DFT results

[r2SCAN+rVV10] Bi₂La₄PN₂ in C2/m: interband ε2 (3 eV) = 9.9, interband ε2 (5 eV) = 7.7
[DFT-r2SCAN] Sn₂Ag₂Ba₃ in C2/m: interband ε2 (0.5 eV) = 17, interband ε2 (0.75 eV) = 14, interband ε2 (1 eV) = 15, interband ε2 (1.25 eV) = 15, interband ε2 (1.5 eV) = 14, interband ε2 (2 eV) = 15